formula  symmetry  system  theory  remark  result
Np  P4/nmm  +2% biaxial strain in the (001) plane  PBEsol  -  density of states within about 0.2 eV of the Fermi energy 2.438 states/eV per atom; mean carrier speed at the Fermi energy 1.921 10⁵ m/s; average in-plane stress (tensile positive) 8.611 GPa
Na2Ga2STe3  P3m1  -  rVV10  -  density of states within about 0.2 eV of the Fermi energy 0.948 states/eV per atom
Rh4GaAlSn2  Pmmm  -  HSE12s  -  density of states within about 0.2 eV of the Fermi energy 0.263 states/eV per atom; Hill-averaged shear modulus GH 66.59 GPa; Young's modulus E in the Hill approximation 179.2 GPa; ν (Hill average) 0.345; longitudinal wave velocity of the polycrystalline aggregate 5.215 km s⁻¹; aggregate shear-wave velocity VS 2.535 km s⁻¹
RhCu₂Ga  P4/mmm  +1% [110] uniaxial strain  LDA  -  density of states within about 0.2 eV of the Fermi energy 0.225 states/eV per atom; mean carrier speed at the Fermi energy 6.720 10⁵ m/s; total energy per atom referenced to zero strain 0.982 meV/atom; σ (uniaxial, tension positive) 2.533 GPa
MnAg₂  P4/nmm  -  PBEsol+SOC  not the ground state  density of states within about 0.2 eV of the Fermi energy 0.458 states/eV per atom; highest spin moment of any atom 3.188 μB; maximum on-site orbital magnetic moment (absolute value) 0.004 μB
Rh₂NiCuAl₄  Amm2  -  r2SCAN+rVV10+SOC  -  density of states within about 0.2 eV of the Fermi energy 0.367 states/eV per atom
VRh5  Cmmm  (010) surface, 22.5 Å film  PBEsol  -  density of states within about 0.2 eV of the Fermi energy 0.904 states/eV per atom
BaIr₂BAs  I4mm  +1.8% shear deformation between [110] and [001]  LDA  -  density of states within about 0.2 eV of the Fermi energy 0.278 states/eV per atom; total energy per atom referenced to zero strain 0.949 meV/atom; shearing stress 0.916 GPa
TaTiRu₆  P4/mmm  -  BEEF-vdW  -  density of states within about 0.2 eV of the Fermi energy 1.260 states/eV per atom
Pb₂Zn₂BiSbF₂  P4mm  -  MS0  -  density of states within about 0.2 eV of the Fermi energy 0.188 states/eV per atom
GeSiC  I4₁md  -  PBEsol  -  density of states within about 0.2 eV of the Fermi energy 0.238 states/eV per atom
RuCo₂CuAl₄(100) slab  I4/mmm  5.9 Å thick  HSE03  -  density of states within about 0.2 eV of the Fermi energy 0.360 states/eV per atom; spin polarisation near the Fermi level -7.75 %; highest spin moment of any atom 1.659 μB
CoB  Pnma  +1.5% shear deformation between [001] and [010]  PBEsol  -  density of states within about 0.2 eV of the Fermi energy 0.196 states/eV per atom; total energy per atom referenced to zero strain 1.171 meV/atom; shearing stress 3.307 GPa
Ga₃AlNSb₃  Pmm2  -  r2SCAN  -  density of states within about 0.2 eV of the Fermi energy 0.118 states/eV per atom
YScGa  P4/nmm  (100) surface, 12.7 Å film  HSE06  -  density of states within about 0.2 eV of the Fermi energy 0.856 states/eV per atom
AlCo₃  Pm-3m  -  HSE06  -  density of states within about 0.2 eV of the Fermi energy 0.254 states/eV per atom; spin polarisation near the Fermi level 5.31 %; highest spin moment of any atom 1.593 μB
SnGe₅  P3m1  under 3 GPa  MS-B86bl  -  density of states within about 0.2 eV of the Fermi energy 0.036 states/eV per atom
Ir₂NiSn  P4/mmm  in the Co₂NiSn lattice  r2SCAN  doubtful: it relaxed to a cell whose proportions differ from the given one's by over 8%  density of states within about 0.2 eV of the Fermi energy 0.744 states/eV per atom; mean carrier speed at the Fermi energy 3.357 10⁵ m/s; spin polarisation near the Fermi level 15.79 %; highest spin moment of any atom 0.128 μB
V₄CrMn  P4/mmm  +2.4% equibiaxial strain in (100)  BLYP  -  density of states within about 0.2 eV of the Fermi energy 0.850 states/eV per atom
TaPt₂SSe₅  P3m1  +1.6% (0001) biaxial strain, out-of-plane dimension fixed  HSE06+D3(BJ)  -  density of states within about 0.2 eV of the Fermi energy 0.228 states/eV per atom; total energy per atom referenced to zero strain 7.353 meV/atom; average in-plane stress (tensile positive) 3.614 GPa
cubic CaVO₃  -  in the SrVO₃ lattice  SCAN  -  density of states within about 0.2 eV of the Fermi energy 0.293 states/eV per atom; spin polarisation near the Fermi level 90.95 %
ordered MgCd₁.₅Zn₀.₅Sc  P-4m2  -  LDA  -  density of states within about 0.2 eV of the Fermi energy 0.390 states/eV per atom
TaVS₂Se₂  R3m  in the TaMoS₂Se₂ lattice  rev-vdW-DF2  -  density of states within about 0.2 eV of the Fermi energy 0.680 states/eV per atom; spin polarisation near the Fermi level -24.48 %; highest spin moment of any atom 0.747 μB
Au2Ag3  -  (0001) film, about 12 Å thick ({111} on the underlying cubic axes), with Li for the outermost Ag  TASK  -  density of states within about 0.2 eV of the Fermi energy 0.320 states/eV per atom